First-principles data

1. Nb2ZrTiSi2 (space group I4mm): GGA-PBEsol lowest Γ-point phonon frequency excluding acoustic modes (imaginary reported as negative) 136.1 cm-1
2. GaRbBr6 (space group P1): GGA-PBEsol lowest Γ-point phonon frequency excluding acoustic modes (imaginary reported as negative) 17.56 cm-1, direction-averaged optical dielectric constant 3.167, mean long-wavelength refractive index 1.780
3. tetragonal zircon bismuth vanadate (space group I41/amd), +1.5% equibiaxial strain in (001): PET-OMAD-S (machine-learned potential) lowest Γ-point phonon frequency excluding acoustic modes (imaginary reported as negative) 69.30 cm-1
4. Nb3B2 (space group P4/mbm): HISS lowest Γ-point phonon frequency excluding acoustic modes (imaginary reported as negative) 206.2 cm-1
5. Ti2N2O (space group Cmc21): DFT-LDA lowest Γ-point phonon frequency excluding acoustic modes (imaginary reported as negative) 99.63 cm-1
6. GaNiFe2 (space group F-43m), lattice fixed to that of Fe2NiSi: r²SCAN lowest Γ-point phonon frequency excluding acoustic modes (imaginary reported as negative) 238.1 cm-1
7. Zn2CdMgS4 (space group Cm), +1.6% equibiaxial strain in (001): r²SCAN lowest Γ-point phonon frequency excluding acoustic modes (imaginary reported as negative) 59.68 cm-1, direction-averaged optical dielectric constant 4.990, mean long-wavelength refractive index 2.234
8. AlAsSiSe (space group P3m1), -1% uniaxial strain along [11-20]: rVV10 lowest Γ-point phonon frequency excluding acoustic modes (imaginary reported as negative) 66.60 cm-1
9. Zn2BeMgTe4 (space group R3m), -1.6% equibiaxial strain in (10-10): HSE lowest Γ-point phonon frequency excluding acoustic modes (imaginary reported as negative) 32.62 cm-1
10. HgCd3S2Se2 (space group R3m), +2% equibiaxial strain in (10-10): GGA-PBEsol lowest Γ-point phonon frequency excluding acoustic modes (imaginary reported as negative) 24.41 cm-1
11. Os2Ca2Ge2C (space group C2/m), shear strain of +1.2% between the [010] and [001] directions: PET-OMAD-S (machine-learned potential) lowest Γ-point phonon frequency excluding acoustic modes (imaginary reported as negative) 103.7 cm-1
12. Sc6O (space group P-31m), -3% uniaxial strain parallel to [0001]: SevenNet-l3i5 (machine-learned potential) lowest Γ-point phonon frequency excluding acoustic modes (imaginary reported as negative) 134.3 cm-1